| formula | symmetry | functional | lattice specific heat Cv at 298 K (harmonic phonons, ML potential) [J/(mol K)] |
|---|---|---|---|
| MnAl3Ge | Pmm2 | PET-OMat, harmonic, at constant volume, on a structure that the potential relaxed and DFT didn't | 112.0 |
| GeSiN2S | P-1 | PET-MAD, harmonic, at constant volume, on a structure that the potential relaxed and DFT didn't | 83.0 |